DFT results

Calculations on BaFe4O7 (P6_3/m) (+2.25% uniaxial strain along [1-100]) with HSE06 (remark: not the ground state) yield a maximum local spin moment of 4.205 μB, an elastic strain energy of 2.959 meV per atom and a σ_uniaxial (tensile > 0) of 3.092 GPa.

With HSE06, we obtain for the (11-20) surface of MgS (R3m) (ending in MgS over MgS, from the bulk band edges) an E_vac − E_VBM of 7.23 eV.

With r²SCAN, we obtain for BaLaZnNbO6 (P1) (remark: signs depend on the cell's orientation) an electro-optic tensor element r13 of 2.89 pm/V, an electro-optic tensor element r12 of -2.76 pm/V, an electro-optic tensor element r21 of 2.71 pm/V, an electro-optic tensor element r63 of -1.31 pm/V, an electro-optic tensor element r52 of -1.10 pm/V and an electro-optic tensor element r31 of -1.05 pm/V.

With r2SCAN+rVV10, we obtain for a-(Ga2O3)0.5(Ta2O5)0.5 (remark: a learned potential made the glass) a mass per unit volume of 6.558 g cm⁻³, a modulus of elasticity of 93.495 GPa, an average cation coordination number of 5.059, a mean bond length of 1.929 Å and an E_form of -2.582 eV per atom.